First-principles data

1. Ba3Au3As2 [Cmcm, orthorhombic]: r²SCAN+rVV10 mean Bader basin volume (Ba) 27.3 Å³, mean Bader basin volume (Au) 31.3 Å³, mean Bader basin volume (As) 29.6 Å³
2. Mn3OF5 [Cmmm]: r²SCAN+U mean Bader basin volume (Mn) 9.4 Å³, mean Bader basin volume (O) 14.2 Å³, mean Bader basin volume (F) 13.8 Å³
3. UPt4Au [F-43m, cubic]: r²SCAN mean Bader basin volume (U) 18.3 Å³, mean Bader basin volume (Pt) 17.3 Å³, mean Bader basin volume (Au) 19.8 Å³
4. La7In3 [Immm, orthorhombic]: r²SCAN mean Bader basin volume (La) 29.4 Å³, mean Bader basin volume (In) 40.0 Å³
5. Sc4InSbN2 [P-6m2, hexagonal]: r²SCAN mean Bader basin volume (Sc) 10.9 Å³, mean Bader basin volume (In) 31.9 Å³, mean Bader basin volume (Sb) 30.0 Å³, mean Bader basin volume (N) 15.3 Å³
6. Am2OI3 [C2/m, monoclinic]: r²SCAN+rVV10 mean Bader basin volume (Am) 22.3 Å³, mean Bader basin volume (O) 15.3 Å³, mean Bader basin volume (I) 44.1 Å³
7. La5YIn6 [Immm, orthorhombic]: r²SCAN mean Bader basin volume (La) 26.3 Å³, mean Bader basin volume (Y) 19.1 Å³, mean Bader basin volume (In) 35.2 Å³
8. PbNi3(P2O7)2 [P21/c]: r²SCAN+U mean Bader basin volume (Pb) 21.0 Å³, mean Bader basin volume (Ni) 9.1 Å³, mean Bader basin volume (P) 2.8 Å³, mean Bader basin volume (O) 13.7 Å³